First-principles data

formula	symmetry	method	result
Zn7AuO16	P-1	DFT (r2SCAN)	unit cell volume 241.2 Å³; number of formula units Z 1; volume per atom 10.05 Å³
Sr2Ca	Cmcm	DFT (r2SCAN)	unit cell volume (12 atoms) 620.5 Å³
ZrLa2O5	Pnma	hybrid DFT (HSE06)	unit cell volume 497.6 Å³; number of formula units Z 4
NiSnSeS2	C2/m	r2SCAN+rVV10	unit cell volume 464.2 Å³; number of formula units Z 4; volume per atom 23.21 Å³
Nb6CN5	R32	DFT (r2SCAN)	unit cell volume (hexagonal axes) 394.0 Å³; number of formula units Z 3
Ga5NP3As	R3m	DFT-PBEsol	unit cell volume (hexagonal axes, Z = 3) 564.2 Å³
pyrochlore Zr2Nd2O7	-	HSE06+D3	unit cell volume (88 atoms) 1194 Å³
Cd2GeSiO6	R3	SevenNet-0 (machine-learned potential)	unit cell volume (hexagonal axes) 338.4 Å³; number of formula units Z 3